formula	space group	theory	result
tetragonal Mg<sub>2</sub>CdZnS<sub>4</sub>	I-42m	r2SCAN meta-GGA	unit cell volume (16 atoms) 359.5 Å³
ZrNbF6	Fm-3m	PET-OMat-S (machine-learned potential)	unit cell volume 615.5 Å³; number of formula units Z 4